First-principles data

[r2SCAN+rVV10] BaSiP2O8 (#12): computed band gap = 6.16 eV
[r2SCAN with HSE06 band edges] lithium niobate-type TiMgO3, Al_Mg (remark: further charges may be stable): zero phonon line (hole capture at charge 0) = 4.24 eV, relaxation energy (hole capture at charge 0) = 0.85 eV, mean phonon energy (hole capture at charge 0) = 81 meV, lower bound on the Huang Rhys factor (hole capture at charge 0) = 10.4, classical barrier to nonradiative capture (hole capture at charge 0) = 3.39 eV, emission peak if radiative (hole capture at charge 0) = 3.39 eV
[DFT-HSE06] GaFeLa3S7 (#173): computed least direct gap = 2.93 eV
[DFT-r2SCAN] Y6MgNi2 (Immm): interband ε2 (3 eV) = 11, interband ε2 (5 eV) = 4.3